Simulation summary

Task: estimate the r²SCAN+rVV10 result for amorphous Y0.51Zr0.29Lu0.12Ti0.08O1.685 (remark: a learned potential made the glass).
Answer: mass per unit volume 5.69 g cm⁻³

Task: estimate the r²SCAN+rVV10 result for orthorhombic Sc4Bi3Te [Cmmm, #65].
Answer: real part of the relative permittivity at 633 nm 10 and imaginary part of the relative permittivity at 633 nm 14